We ran r2SCAN meta-GGA on LaRhSn<sub>5</sub> (P4/mmm, #123) and found that its negative ratio of transverse to axial strain is 0.34, its density is 7.99 g cm⁻³ and its bulk modulus is 73.1 GPa.
When MgCrIr4Ga2 (P4/mmm) is calculated with r2SCAN meta-GGA, the DOS at the Fermi level (SOC included) is 0.21 per eV per atom.
We ran r2SCAN meta-GGA on Y<sub>2</sub>NiIrIn<sub>4</sub> (Amm2, #38) and found that its abs. cross section per particle volume (small sphere in water, 400–700 nm) is 16 μm²/μm³ and its abs. cross section per particle volume (small sphere in water, 700–1350 nm) is 5.9 μm²/μm³.
When the (001) surface of EuNiSi2 (Cmcm) (ending in EuNiSi2 over EuNiSi2) is calculated with r2SCAN meta-GGA, the workfunction is 3.81 eV.